DFT results

| Compound | Symmetry | Theory | Sommerfeld constant [mJ/(mol K²)] |
|---|---|---|---|
| TiIrRhCd | F-43m | PBEsol+DMFT | 1.456 |